Simulation summary

[optB86b-vdW] Cu2ZnSiS4 [Pmn21]: unit cell volume = 288.8 Å³, number of atoms in the cell = 16
[r²SCAN+rVV10] AgYTe₂ [P-3m1, no. 164]: cell volume V (4 atoms) = 113.4 Å³
[r²SCAN+rVV10] Ni₂Cr₂Se₅ [P2₁/m, no. 11]: unit cell volume (Z = 4) = 657.4 Å³
[r²SCAN+SOC] Mg₃Ca [P6₃/mmc, no. 194]: volume of the conventional unit cell = 214.9 Å³, number of formula units Z = 2, volume per atom = 26.86 Å³
[SevenNet-l3i5 (machine-learned potential)] BeAg₂SiSe₄ [I-4, no. 82]: unit cell volume = 367.8 Å³, number of formula units Z = 2
[PET-OMAD-S (machine-learned potential)] ZnZr₃ [P6₃/mmc, no. 194]: unit-cell volume (8 atoms) = 158.7 Å³
[PBEsol] Y4N [C2/c]: unit-cell volume (20 atoms) = 535.5 Å³
[r²SCAN-L] Mn2CoPb [F-43m]: conventional cell volume = 252.5 Å³, number of atoms in the cell = 16
[rev-vdW-DF2] t-selenium: volume of the conventional unit cell = 75.66 Å³, number of atoms in the cell = 3, volume per atom = 25.22 Å³
[r2SCAN] Nb₉Bi [P4/mmm, no. 123]: unit cell volume = 187.4 Å³, number of formula units Z = 1, volume per atom = 18.74 Å³
[r2SCAN] Y2Ge3 [Immm]: cell volume V (Z = 2) = 218.0 Å³
[r²SCAN+U+rVV10] MnSn2I6 [C2/m]: unit-cell volume (18 atoms) = 641.0 Å³, volume per atom = 35.61 Å³
[MACE-MPA-0 (machine-learned potential)] magnesium zirconate [Cmcm, no. 63]: unit-cell volume = 497.0 Å³, number of atoms in the cell = 40
[SevenNet-0 (machine-learned potential)] LiLuPdSi [F-43m, no. 216]: volume of the conventional unit cell (Z = 4) = 257.8 Å³, volume per atom = 16.11 Å³
[r2SCAN] YAg₂ScO₄ [P2/c, no. 13]: volume of the unit cell (Z = 10) = 1210 Å³
[PBEsol] CaTaVO₆ [F-43m, no. 216]: unit-cell volume = 440.7 Å³, number of formula units Z = 4
[PBEsol] Pb₈STe₇ [Pmmm, no. 47]: conventional cell volume = 519.1 Å³, number of atoms in the cell = 16
[PBEsol] Pb₃MgGeTe₅ [R3m, no. 160]: volume of the conventional unit cell (hexagonal axes, 30 atoms) = 908.6 Å³
[SevenNet-0 (machine-learned potential)] CoNiGeSi [Pmn2₁, no. 31]: conventional cell volume (Z = 2) = 100.9 Å³, volume per atom = 12.62 Å³
[PBEsol] Mn₃Fe₂Co₆Ge [Imm2, no. 44]: unit cell volume = 268.8 Å³, number of atoms in the cell = 24, volume per atom = 11.20 Å³
[r2SCAN] NiSi [C2/m]: unit-cell volume (16 atoms) = 189.6 Å³
[r²SCAN+rVV10] hcp cadmium [P6₃/mmc, no. 194]: unit cell volume (2 atoms) = 42.82 Å³
[PET-OMAD-S (machine-learned potential)] Cu2HgPbS3Se [Cm]: conventional cell volume = 358.0 Å³, number of formula units Z = 2, volume per atom = 22.37 Å³
[r²SCAN+D3(BJ)-ATM] Ge2C3 [Imma]: conventional cell volume = 247.0 Å³, number of atoms in the cell = 20